Q: What does r2SCAN+rVV10 give for chalcopyrite ZnSnAs₂ (I4̄2d, no. 122)?
A: The B/G is 1.82, the longitudinal elastic wave velocity (v_l) is 4.50 km s⁻¹, the v_t is 2.53 km s⁻¹, the v_m is 2.82 km s⁻¹, the Debye temp. is 287 K and the minimum lattice thermal conductivity is 0.62 W m⁻¹ K⁻¹.
When it is measured, the transverse speed of sound is 2.49 km/s and the Debye temperature is 271 K (from data near 4 K, thermal conductivity).

Q: What does r2SCAN+rVV10 give for rhombohedral Ca₃Bi₂Te₆ (R3̄m, no. 166)?
A: The bulk modulus B_0 is 34 GPa.

Task: estimate the r2SCAN+rVV10 result for TaSeS (R3m).
Answer: volume-normalised absorption cross-section of a small spherical particle in water over 400–700 nm 5.5 μm²/μm³ and volume-normalised absorption cross-section of a small spherical particle in water over 700–1350 nm 2.5 μm²/μm³

Q: What does r2SCAN+D3(BJ) give for monoclinic As₂S₃ (P2₁/m, no. 11) (lattice parameters set to Sb₂S₃ values) (remark: doubtful)?
A: The absorption edge at α = 10 μm⁻¹ is 1.173 eV.

Task: estimate the r2SCAN+rVV10 result for rhombohedral ordered K₀.₅Li₀.₅BBr₄ (R3̄, no. 148).
Answer: ab-plane hole mass 5.6 m0 and hole mass parallel to the c-axis 3.5 m0

Task: estimate the HSE06 hybrid DFT result for monoclinic Zr₂Te₃ (C2/m, no. 12).
Answer: calculated band gap E_g 0.0 eV

Task: estimate the r2SCAN meta-GGA result for orthorhombic Sr₃VN₃ (Cmcm, no. 63).
Answer: electron band mass 1.10 m0

Task: estimate the r2SCAN with HSE06 band edges result for Ni on Cd's site in Ag2CdSiSe2S2 (C2).
Answer: unpaired electron count at charge 0 2 and unpaired electron count at charge -1 1

Task: estimate the HSE06 hybrid DFT result for cubic LiYPdPb (F4̄3m, no. 216) (lattice parameters set to LiYPdSn values).
Answer: calculated band gap E_g 0.4 eV

Q: What does strained cells' stresses (r2SCAN) give for orthorhombic AgGaTeS (Pna2₁, no. 33) (temperature: 900, bands: hse06, carriers: electrons, doping: 19)?
A: The longitudinal elastic stiffness given to AMSET is 80 GPa.

Q: What does r2SCAN+rVV10 with HSE06 band edges give for Ta on Cu's site in Cu3TaTe4 (P-43m)?
A: The 0–0 transition energy for electron capture starting from charge state +1 is 0.93 eV, the Franck–Condon relaxation energy on electron trapping by the +1 charge state is 0.02 eV, the PL band maximum ħω_max for radiative capture of a CBM electron in charge state +1 is 0.90 eV and the emission linewidth at 300 K for electron capture by the +1 charge state is 0.08 eV.

Task: estimate the r2SCAN meta-GGA result for Y2Co4Si3P (P4mm) (no spin).
Answer: average DOS within approximately ±0.2 eV of the Fermi level 0.587 states/eV per atom and energy relative to the ferromagnetically initialized state 30.72 meV per Co atom

Task: estimate the r2SCAN meta-GGA result for CdGeAsP (Cc) (at 600 K).
Answer: lattice thermal conductivity along the a axis within a single 100 nm grain 1.9 W m⁻¹ K⁻¹, phonon thermal conductivity in the b direction inside one 100 nm grain 1.8 W m⁻¹ K⁻¹ and phonon thermal conductivity in the c direction inside one 100 nm grain 1.9 W m⁻¹ K⁻¹

Q: What does r2SCAN meta-GGA give for Sr2TiGeO6 (Fm-3m)?
A: The highest nuclear quadrupole resonance frequency of oxygen is 1.35 MHz.

Task: estimate the r2SCAN meta-GGA result for CaNiRh2B (P4/mmm).
Answer: ρλ product along the least favorable axis 18.5 ×10⁻¹⁶ Ω m² and degree of spin polarization of the current -17 %

Q: What does r2SCAN+rVV10 give for monoclinic IrCl₆F₂ (P2₁/c, no. 14)?
A: The magnetization M is 0.0 μ_B/atom.

Q: What does r2SCAN meta-GGA give for Rb2GeF6 (I-42m)?
A: The magnetization M is 0.0 μ_B/atom.

Q: What does r2SCAN meta-GGA give for tetragonal La₂Pt₄CuSb₃ (P4̄m2, no. 115)?
A: The avg. Bader vol. (La) is 22.4 Å³, the avg. Bader vol. (Pt) is 23.9 Å³, the avg. Bader vol. (Cu) is 14.4 Å³ and the avg. Bader vol. (Sb) is 20.9 Å³.

Q: What does r2SCAN meta-GGA give for orthorhombic Cu₁₁Ga (Cmmm, no. 65)?
A: The elastic stiffness C11 is 193 GPa, the elastic stiffness C12 is 140 GPa, the elastic stiffness C13 is 141 GPa, the elastic stiffness C22 is 191 GPa, the elastic stiffness C23 is 143 GPa and the elastic stiffness C33 is 190 GPa.

Q: What does r2SCAN meta-GGA give for orthorhombic Cu₄Au₃Ga (Immm, no. 71)?
A: The interband contribution to ε_2 at 0.5 eV is 158, the interband contribution to ε_2 at 0.75 eV is 75, the interband contribution to ε_2 at 1 eV is 48, the interband contribution to ε_2 at 1.25 eV is 20, the interband contribution to ε_2 at 1.5 eV is 11 and the interband contribution to ε_2 at 2 eV is 8.3.

Q: What does r2SCAN+rVV10 give for monoclinic Cs₃Sr₂PaS₆ (C2/m, no. 12)?
A: The electric field gradient (EFG) V_zz at strontium nuclei is 3.33 ×10²¹ V/m², the asymmetry parameter η of the Sr EFG tensor is 0.18, the abs(C_Q) for Sr is 24.6 MHz, the highest nuclear quadrupole resonance frequency of strontium is 4.08 MHz, the electric field gradient (EFG) V_zz at protactinium nuclei is 6.48 ×10²¹ V/m² and the asymmetry parameter η of the Pa EFG tensor is 0.30.

Task: estimate the r2SCAN meta-GGA result for hexagonal Zr₅Sn₃N (P6₃/mcm, no. 193).
Answer: formation energy -1.0 eV atom⁻¹

Task: estimate the HSE06 hybrid DFT result for monoclinic C₁₂H₈CdI₂N₂ (C2/c, no. 15).
Answer: calculated band gap E_g 3.0 eV

Task: estimate the r2SCAN meta-GGA result for the (111) face of cubic Co₃Ni (Pm3̄m, no. 221) (Co₃Ni termination above Co₃Ni).
Answer: mean of the two principal surface stresses (tension positive) 2.2 N/m